Computed values

Compound  Space group  System  Method  Result
RuCo5  P-62m  -  PBEsol  lowest optical phonon at the zone centre (negative if imaginary) 181.2 cm⁻¹
ordered Al0.75Ga0.25O  P1  [001] axis strained uniaxially by +1.2%  r²SCAN  lowest optical phonon at the zone centre (negative if imaginary) 149.3 cm⁻¹; mean electronic relative permittivity 3.899; long-wavelength refractive index (mean over directions) 1.975